First-principles data

We ran DFT (r2SCAN) on Sc3Fe8Al [R3m] and found that its total magnetic moment is 0.00 μB/formula unit.
We ran DFT (PBE) on CoAg [P4/mmm, tetragonal] (remark: another spin order may be lower) and found that its total magnetic moment is 1.81 μB/formula unit.
When BaAlBO4 [Cm, monoclinic] is calculated with DFT (r2SCAN), the total magnetic moment is 0.00 μB/formula unit.
We ran r²SCAN+rVV10 on Ag2WSe4 [I-42m, tetragonal] and found that its total magnetic moment is 0.00 μB/formula unit.
When La2ZnNiS6 [Pc, monoclinic] is calculated with r²SCAN+rVV10 (remark: the magnetic order is undecided), the total magnetic moment is 0.00 μB/formula unit.
When Pt2Co3 [P-3m1] is calculated with BLYP (remark: another spin order may be lower), the total magnetic moment is 6.56 μB/formula unit.
When CsLi2BP2 [I4/mmm, tetragonal] is calculated with DFT (r2SCAN), the total magnetic moment is 0.00 μB/formula unit.
When Ti2Mo7CuGe5C6 [P31m, trigonal] is calculated with DFT (r2SCAN), the total magnetic moment is 0.00 μB/formula unit.
When ScZr4TiSi4 [P4/m] is calculated with DFT (r2SCAN), the total magnetic moment is 1.21 μB/formula unit.
We ran r²SCAN+rVV10 on NaInPu2Cl8 [P2/m, monoclinic] and found that its total magnetic moment is 0.00 μB/formula unit.
When MnFeRh2 [P4/mmm] is calculated with DFT (PBEsol), the total magnetic moment is 0.00 μB/formula unit.
When FeRhPt4 [Amm2, orthorhombic] is calculated with hybrid DFT (HSE06) (remark: another spin order may be lower), the total magnetic moment is 6.71 μB/formula unit.